DFT results

Compound  Space group  System  Theory  Result
Fe4Rh5  I4/mmm, #139  -  DFT (r2SCAN)  spectral width of the hyperbolic regime 0.00 eV; mean interband ε″ (800–2500 nm) 63
cubic MgCu2(100)/cubic Cu(100) stack, fit 2  -  -  r2SCAN+rVV10  work of separation (WoS) 3.21 J/m^2; minimum distance across the interface d_min 2.45 Å; contact potential -0.327 eV
Rb2Cd(SeO3)2  R-3m, #166  Cl at the O position  hybrid DFT (HSE06)  transition level ε(1+/0) measured from the VBM 2.51 eV; transition level ε(1+/0) measured down from the CBM 2.93 eV; transition level ε(0/1-) measured from the VBM 3.64 eV; transition level ε(0/1-) measured down from the CBM 1.80 eV
orthorhombic La3TaO7(001)/cubic LaAlO3(110) stack  -  -  r2SCAN+rVV10  work of separation (WoS) 1.61 J/m^2; minimum distance across the interface d_min 2.00 Å; interface dipole potential step ΔV 0.359 eV
V4N3  Pbam, #55  -  DFT (r2SCAN)  bulk modulus B0 253 GPa
TiV2Pt  P42/mmc  -  DFT (r2SCAN)  net magnetic moment μ 0.00 Bohr magnetons per atom
C15H12ClNO5  P-1, #2  -  r2SCAN+rVV10  convex hull distance ΔE_hull 336 meV per atom; cohesive energy of the solid 5.05 eV per atom; mass density 1.58 g/cc
NaTlCl2  R-3m, #166  -  r2SCAN+rVV10  6s-projected electron count per Tl site in the occupied bands 1.9; centroid of the occupied Tl 6s PDOS (E_VBM = 0) -3.27 eV; 6p-projected electron count per Tl site in the occupied bands 0.8; 3p-projected electron count per Cl site in the occupied bands 5.6; centroid of the occupied Cl 3p PDOS (E_VBM = 0) -1.87 eV